Calculated properties

AcCrPuO6 in P-31c / r2SCAN+U / field gradient Vzz (O) -3.84 ×10²¹ V/m² / field gradient's asymmetry (O) 0.86 / quadrupole coupling size (O) 2.38 MHz / highest NQR line (O) 0.644 MHz
intermetallic Ba5Mg4In4 in I4/m / r2SCAN / field gradient Vzz (Mg) 0.94 ×10²¹ V/m² / field gradient's asymmetry (Mg) 0.09 / quadrupole coupling size (Mg) 4.54 MHz / highest NQR line (Mg) 1.36 MHz / field gradient Vzz (In) 5.59 ×10²¹ V/m² / field gradient's asymmetry (In) 0.12
Tl2LaAcSe4 in P2/m / r2SCAN+rVV10 / field gradient Vzz (La) 3.53 ×10²¹ V/m² / field gradient's asymmetry (La) 0.17 / quadrupole coupling size (La) 17.6 MHz / highest NQR line (La) 3.76 MHz / field gradient Vzz (Ac) 9.81 ×10²¹ V/m² / field gradient's asymmetry (Ac) 0.29
strontium silver phosphide SrAgP in P-6m2 / r2SCAN / field gradient Vzz (P) -3.97 ×10²¹ V/m² / field gradient's asymmetry (P) 0.00